Task: estimate the r2SCAN+U result for Zn3In2Te6 in C2.
Answer: volume of the conventional unit cell 710.4 Å³, number of formula units Z 2 and volume per atom 32.29 Å³

Q: What does DFT-PBEsol give for Nb2RuCu in Cmmm?
A: The unit cell volume is 120.1 Å³ and the number of atoms in the cell is 8.

Q: What does DFT-PBEsol give for AuPdSn2 in P3m1?
A: The volume of the unit cell (Z = 3) is 251.5 Å³.

Q: What does DFT-PBEsol give for wurtzite CdS in P63mc?
A: The cell volume is 99.29 Å³, the number of atoms in the cell is 4 and the volume per atom is 24.82 Å³.

Task: estimate the DFT (r2SCAN) result for LiCaTa2O6F in Imma.
Answer: cell volume 555.7 Å³ and number of formula units Z 4

Q: What does PET-OMat-S (machine-learned potential) give for Ni3Ge in P6_3/mmc?
A: The volume of the unit cell (8 atoms) is 90.93 Å³ and the volume per atom is 11.37 Å³.

Task: estimate the hybrid DFT (HSE06) result for YRe2Ga2C in P4/mmm.
Answer: unit cell volume 93.59 Å³ and number of atoms in the cell 6

Task: estimate the DFT (r2SCAN) result for GeSi7 in P-4m2.
Answer: volume of the unit cell (8 atoms) 163.2 Å³

Task: estimate the r2SCAN+rVV10 result for ThN2H2 in Pnma.
Answer: cell volume V (Z = 4) 226.8 Å³

Q: What does DFT (r2SCAN) give for BaSrF2Cl2 in Imma?
A: The cell volume V is 520.2 Å³ and the number of formula units Z is 4.

Q: What does DFT-PBEsol give for NiZnAl4 in I41/amd?
A: The unit cell volume (24 atoms) is 382.4 Å³.

Task: estimate the hybrid DFT (HSE06) result for Rh4As4SO3 in Cm.
Answer: volume of the unit cell 345.6 Å³ and number of formula units Z 2